Calculated properties

HSE06 + SOC run on orthorhombic As1 Cu1 K2 (#63), conduction electrons finished: S at carrier concentration 1e+18 cm⁻³ and T = 300 K = -407 μV/K, S at carrier concentration 1e+19 cm⁻³ and T = 300 K = -218 μV/K, S at carrier concentration 1e+20 cm⁻³ and T = 300 K = -85 μV/K, S at carrier concentration 1e+21 cm⁻³ and T = 300 K = -26 μV/K
HSE06 + SOC run on Sc2GeO5 (C2/c), holes finished: S at carrier concentration 1e+18 cm⁻³ and T = 300 K = 728 μV/K, S at carrier concentration 1e+19 cm⁻³ and T = 300 K = 529 μV/K, S at carrier concentration 1e+20 cm⁻³ and T = 300 K = 330 μV/K, S at carrier concentration 1e+21 cm⁻³ and T = 300 K = 124 μV/K
r²SCAN + SOC run on monoclinic F6 In1 K1 Rb2 (#14), holes (remark: The holes are so heavy that they may hop rather than move in bands, which the calculation assumes) finished: S at carrier concentration 1e+18 cm⁻³ and T = 300 K = 827 μV/K, S at carrier concentration 1e+19 cm⁻³ and T = 300 K = 628 μV/K, S at carrier concentration 1e+20 cm⁻³ and T = 300 K = 430 μV/K, S at carrier concentration 1e+21 cm⁻³ and T = 300 K = 231 μV/K
r²SCAN + SOC run on monoclinic Bi3 S6 Sb1 (#11), conduction electrons (remark: The undoped crystal's own electrons and holes change the coefficient by 10 μV/K or more up to 10¹⁸ per cm³ at 900 K, and the second set's often at heavier doping and lower temperature too. Those values hang on the gap, and on giving electrons and holes the same relaxation time. r2SCAN usually makes a gap too narrow. HSE06 gives these bands a gap of 1.19 eV) finished: S at carrier concentration 1e+18 cm⁻³ and T = 300 K = -455 μV/K, S at carrier concentration 1e+19 cm⁻³ and T = 300 K = -262 μV/K, S at carrier concentration 1e+20 cm⁻³ and T = 300 K = -97 μV/K, S at carrier concentration 1e+21 cm⁻³ and T = 300 K = -32 μV/K
HSE06 + SOC run on Zr2N2Se (P63/mmc), electrons finished: S at carrier concentration 1e+18 cm⁻³ and T = 300 K = -442 μV/K, S at carrier concentration 1e+19 cm⁻³ and T = 300 K = -249 μV/K, S at carrier concentration 1e+20 cm⁻³ and T = 300 K = -89 μV/K, S at carrier concentration 1e+21 cm⁻³ and T = 300 K = -23 μV/K
r²SCAN + SOC run on triclinic Bi6 O20 Sr1 V4 (#2), conduction electrons (remark: The electrons are so heavy that they may hop rather than move in bands, which the calculation assumes) finished: S at carrier concentration 1e+18 cm⁻³ and T = 300 K = -695 μV/K, S at carrier concentration 1e+19 cm⁻³ and T = 300 K = -496 μV/K, S at carrier concentration 1e+20 cm⁻³ and T = 300 K = -297 μV/K, S at carrier concentration 1e+21 cm⁻³ and T = 300 K = -90 μV/K
HSE06 + SOC run on PtSnS4 (P2/m), holes finished: S at carrier concentration 1e+18 cm⁻³ and T = 300 K = 551 μV/K, S at carrier concentration 1e+19 cm⁻³ and T = 300 K = 353 μV/K, S at carrier concentration 1e+20 cm⁻³ and T = 300 K = 163 μV/K, S at carrier concentration 1e+21 cm⁻³ and T = 300 K = 41 μV/K
HSE06 + SOC run on Ba2Sc2(B2O5)(BO3)2 (C2/c), electrons finished: S at carrier concentration 1e+18 cm⁻³ and T = 300 K = -624 μV/K, S at carrier concentration 1e+19 cm⁻³ and T = 300 K = -427 μV/K, S at carrier concentration 1e+20 cm⁻³ and T = 300 K = -233 μV/K, S at carrier concentration 1e+21 cm⁻³ and T = 300 K = -48 μV/K
r²SCAN + SOC run on orthorhombic Ca1 Cu1 La1 S1 Se2 (#63), holes finished: S at carrier concentration 1e+18 cm⁻³ and T = 300 K = 583 μV/K, S at carrier concentration 1e+19 cm⁻³ and T = 300 K = 388 μV/K, S at carrier concentration 1e+20 cm⁻³ and T = 300 K = 212 μV/K, S at carrier concentration 1e+21 cm⁻³ and T = 300 K = 88 μV/K
r²SCAN + SOC run on triclinic Be8 Na6 O11 (#2), holes finished: S at carrier concentration 1e+18 cm⁻³ and T = 300 K = 737 μV/K, S at carrier concentration 1e+19 cm⁻³ and T = 300 K = 538 μV/K, S at carrier concentration 1e+20 cm⁻³ and T = 300 K = 341 μV/K, S at carrier concentration 1e+21 cm⁻³ and T = 300 K = 148 μV/K
r²SCAN + SOC run on monoclinic Cs2 Se4 Si1 (#12), holes finished: S at carrier concentration 1e+18 cm⁻³ and T = 300 K = 609 μV/K, S at carrier concentration 1e+19 cm⁻³ and T = 300 K = 411 μV/K, S at carrier concentration 1e+20 cm⁻³ and T = 300 K = 216 μV/K, S at carrier concentration 1e+21 cm⁻³ and T = 300 K = 41 μV/K
HSE06 + SOC run on La2WN4 (Fddd), holes finished: S at carrier concentration 1e+18 cm⁻³ and T = 300 K = 621 μV/K, S at carrier concentration 1e+19 cm⁻³ and T = 300 K = 424 μV/K, S at carrier concentration 1e+20 cm⁻³ and T = 300 K = 237 μV/K, S at carrier concentration 1e+21 cm⁻³ and T = 300 K = 102 μV/K
r²SCAN + SOC run on orthorhombic Au5 Cs7 O2 (#71), conduction electrons (remark: The undoped crystal's own electrons and holes change the coefficient by 10 μV/K or more up to 10¹⁸ per cm³ at 900 K, and the second set's often at heavier doping and lower temperature too. Those values hang on the gap, and on giving electrons and holes the same relaxation time. r2SCAN usually makes a gap too narrow. HSE06 gives these bands a gap of 1.71 eV) finished: S at carrier concentration 1e+18 cm⁻³ and T = 300 K = -442 μV/K, S at carrier concentration 1e+19 cm⁻³ and T = 300 K = -258 μV/K, S at carrier concentration 1e+20 cm⁻³ and T = 300 K = -115 μV/K, S at carrier concentration 1e+21 cm⁻³ and T = 300 K = -24 μV/K
HSE06 + SOC run on cubic Ca1 Pb3 (#221), holes finished: S at carrier concentration 1e+18 cm⁻³ and T = 300 K = -13 μV/K, S at carrier concentration 1e+19 cm⁻³ and T = 300 K = -13 μV/K, S at carrier concentration 1e+20 cm⁻³ and T = 300 K = -13 μV/K, S at carrier concentration 1e+21 cm⁻³ and T = 300 K = 3 μV/K
HSE06 + SOC run on Bi3Mg2Sb3O14 (R-3m), electrons finished: S at carrier concentration 1e+18 cm⁻³ and T = 300 K = -480 μV/K, S at carrier concentration 1e+19 cm⁻³ and T = 300 K = -285 μV/K, S at carrier concentration 1e+20 cm⁻³ and T = 300 K = -120 μV/K, S at carrier concentration 1e+21 cm⁻³ and T = 300 K = -68 μV/K
r²SCAN + SOC run on ScPSe2S2 (P-1), holes finished: S at carrier concentration 1e+18 cm⁻³ and T = 300 K = 655 μV/K, S at carrier concentration 1e+19 cm⁻³ and T = 300 K = 457 μV/K, S at carrier concentration 1e+20 cm⁻³ and T = 300 K = 261 μV/K, S at carrier concentration 1e+21 cm⁻³ and T = 300 K = 90 μV/K